First-principles data

When the (110) surface of Be2TeSe (#33) is calculated with r²SCAN+rVV10, the specific surface energy is 0.57 J/m². We ran r²SCAN on the (011) surface of NiAlSi (Cmce) (no spin) and found that its specific surface energy is 1.40 J/m². When the (10-11) surface of BaReO3 (#194) is calculated with r²SCAN (remark: may be polar), the specific surface energy is 1.23 J/m². We ran MACE-MPA-0 (machine-learned potential) on the (110) surface of Heusler NbNi2Ga (#225) (thickness t = 8.4 Å) and found that its specific surface energy is 1.73 J/m².